DFT results

DFT-r2SCAN predicts that W₂Gd₂O₉ in P2₁/c, monoclinic (remark: the magnetic order is undecided) has a magnetic moment per formula unit of 0.00 μB.

DFT-r2SCAN predicts that Cs₃SbO₄ in I4̄3m, cubic has a total spin moment of 0.00 μB per formula unit.

vdW-DF2 gives ferrous orthotitanate in Imma, orthorhombic a net magnetic moment of 0.01 μB per formula unit.

DFT-r2SCAN predicts that Sc2Ti3C2N3 in I4/mmm has a total magnetic moment per formula unit of 0.00 μB.

DFT-HSE06 predicts that TaCeBa₂O₅N in I4mm, tetragonal has a net moment per formula unit of 0.00 μB.

optB88-vdW gives ZnNi₂Fe in Pmmm, orthorhombic a total magnetic moment per formula unit of 3.54 μB.

DFT-PBEsol gives TiCrNiAl in F-43m (remark: another spin order may be lower) a net moment of 1.09 μB/formula unit.

vdW-DF-cx gives NaSnN in P63mc a magnetic moment of 0.00 μB/formula unit.

HSE06+D3 predicts that LuOAt in C2/m has a net magnetic moment of 0.00 μB per formula unit.

DFT-r2SCAN predicts that Ba13Au14Sb14 in P-3 has a total magnetic moment per formula unit of 0.00 μB.

r²SCAN+rVV10 gives AlSrSbO in P6₃mc, hexagonal a net moment of 0.00 μB per formula unit.

r²SCAN+rVV10 predicts that InGaTe2 in P21/c has a magnetic moment of 0.00 μB/formula unit.

DFT-r2SCAN gives SrCo4O7 in C2/c a total spin moment of 0.00 μB per formula unit.

r²SCAN+rVV10 predicts that PbLi₄Te₃ in R3̄m, rhombohedral has a net moment of 0.00 μB/formula unit.

r²SCAN+U predicts that BaMn2Ru4O11 in Cc (remark: the magnetic order is undecided) has a total spin moment per formula unit of 0.00 μB.

r²SCAN+rVV10 predicts that In₄Y₄O₁₁ in P1, triclinic has a net moment per formula unit of 0.00 μB.

DFT-r2SCAN gives Rh2CoAl2 in I4/mmm (remark: another spin order may be lower) a total spin moment of 2.81 μB/formula unit.

DFT-r2SCAN predicts that WNaSiBP₄ in R3m, rhombohedral has a net moment of 0.00 μB per formula unit.

DFT-HSE06 predicts that BaLiTeF in P4/nmm, tetragonal has a magnetic moment per formula unit of 0.00 μB.

r²SCAN+U predicts that CrK₂O₃ in C2/c, monoclinic has a net magnetic moment of 2.00 μB per formula unit.

r²SCAN+rVV10 predicts that IrLa₂Br₂ in P3̄m1, trigonal has a total spin moment of 0.00 μB/formula unit.

DFT-r2SCAN predicts that anhydrous calcium sulfate in I222, orthorhombic has a magnetic moment of 0.00 μB per formula unit.

DFT-r2SCAN gives Ti₃PbBa₄O₁₂ in Imm2, orthorhombic a total magnetic moment of 0.00 μB per formula unit.

DFT-r2SCAN predicts that HgBi₂S₄ in C2/m, monoclinic has a total spin moment of 0.00 μB per formula unit.